* vanadium sulfide (VS) (#62): PBEsol+DMFT electronic heat capacity coefficient 7.310 mJ/(mol K²)
* (010)-oriented intermetallic Ir<sub>5</sub>RhAl<sub>6</sub> surface (#65), 12.7 Å thick film: PBEsol+DMFT electronic heat capacity coefficient 7.21 mJ/(mol K²)
* sodium iron phosphide (NaFeP) (#129), at 3 gigapascals: PBEsol+DMFT electronic heat capacity coefficient 3.642 mJ/(mol K²)
* CoRh2Se4 (C2/m), +1.8% shear strain between [001] and [010]: PBEsol+DMFT electronic heat capacity coefficient 15.659 mJ/(mol K²)
* intermetallic Sc<sub>3</sub>Pd<sub>2</sub>Zn (#123): PBEsol+DMFT electronic heat capacity coefficient 9.336 mJ/(mol K²)
* Ru2 Ta1 Ti2 V2 Zr1 (#115): PBEsol+DMFT electronic heat capacity coefficient 67.984 mJ/(mol K²)
* (001)-oriented intermetallic NbSn<sub>2</sub> surface (#139), 4.6 Å thick film: PBEsol+DMFT electronic heat capacity coefficient 8.241 mJ/(mol K²)
* lanthanum iridium rhodium antimonide (LaIrRhSb<sub>2</sub>) (#129), (100)-oriented surface, 4.6 Å thick film: PBEsol+DMFT electronic heat capacity coefficient 4.850 mJ/(mol K²)
* vanadium telluride (V<sub>3</sub>Te<sub>2</sub>) (#139), two-dimensional structure, 2-layer-thick film: PBEsol+DMFT electronic heat capacity coefficient 11.370 mJ/(mol K²)
* LaRhNiGa2 (P4/nmm), (100) surface, 6.4 Å film: PBEsol+DMFT electronic heat capacity coefficient 10.030 mJ/(mol K²)
* Fe3Ge (Pm-3m), +2% uniaxial strain along [001]: PBEsol+DMFT electronic heat capacity coefficient 95.08 mJ/(mol K²)
* intermetallic Ru<sub>2</sub>CoCu (#187): PBEsol+DMFT electronic heat capacity coefficient 19.664 mJ/(mol K²)
* C2 Cr1 Mo3 N2 (#156): PBEsol+DMFT electronic heat capacity coefficient 8.480 mJ/(mol K²)
* intermetallic WMoSn (#139), at 4.5 gigapascals: PBEsol+DMFT electronic heat capacity coefficient 2.016 mJ/(mol K²)
* C5 Mo1 Si3 W1 (#160): PBEsol+DMFT electronic heat capacity coefficient 7.46 mJ/(mol K²)
* Cu2 Se4 Si1 (#121), +1.6% (110) biaxial strain: PBEsol+DMFT electronic heat capacity coefficient 13.678 mJ/(mol K²)
* β1-Ni<sub>3</sub>Si, under uniaxial strain of -1% in the [110] direction: PBEsol+DMFT electronic heat capacity coefficient 6.944 mJ/(mol K²)
* Cu4 O1 S3 (#121), at 7.5 gigapascals: PBEsol+DMFT electronic heat capacity coefficient 6.624 mJ/(mol K²)
* Sr2CuO3 (Immm): PBEsol+DMFT electronic heat capacity coefficient 2.724 mJ/(mol K²)
* B2 NiTi (#221), at 16 gigapascals: PBEsol+DMFT electronic heat capacity coefficient 7.416 mJ/(mol K²)
* S3 Se1 Sn1 Ti1 (#8): PBEsol+DMFT electronic heat capacity coefficient 2.454 mJ/(mol K²)
* (001)-oriented intermetallic FeCo<sub>2</sub>Al<sub>8</sub> surface (#71), 5.3 Å thick film: PBEsol+DMFT (remark: not the ground state) electronic heat capacity coefficient 19.06 mJ/(mol K²)
* intermetallic LaAgNiZn (#160): PBEsol+DMFT electronic heat capacity coefficient 7.128 mJ/(mol K²)
* Ni2AuCuN (P4/mmm): PBEsol+DMFT electronic heat capacity coefficient 12.525 mJ/(mol K²)
* intermetallic MoCo<sub>8</sub> (#139): PBEsol+DMFT electronic heat capacity coefficient 71.577 mJ/(mol K²)
* intermetallic IrAg<sub>2</sub>NiAl<sub>4</sub> (#42): PBEsol+DMFT electronic heat capacity coefficient 4.944 mJ/(mol K²)
* intermetallic ScCo<sub>4</sub>Au (#216): PBEsol+DMFT electronic heat capacity coefficient 100.38 mJ/(mol K²)
* tungsten iron cobalt silicide (WFeCoSi) (#216): PBEsol+DMFT electronic heat capacity coefficient 45.80 mJ/(mol K²)
* silver nickel telluride (AgNiTe<sub>2</sub>) (#166): PBEsol+DMFT electronic heat capacity coefficient 7.520 mJ/(mol K²)
* ruthenium germanide (Ru<sub>5</sub>Ge) (#164), same cell size and shape as Fe<sub>5</sub>Ge: PBEsol+DMFT electronic heat capacity coefficient 15.702 mJ/(mol K²)
* Ti6In2O (Fm-3m), (111) surface, 4.8 Å film: PBEsol+DMFT electronic heat capacity coefficient 58.824 mJ/(mol K²)
* intermetallic TaFePtPd (#119), +2% (001) biaxial strain: PBEsol+DMFT electronic heat capacity coefficient 48.00 mJ/(mol K²)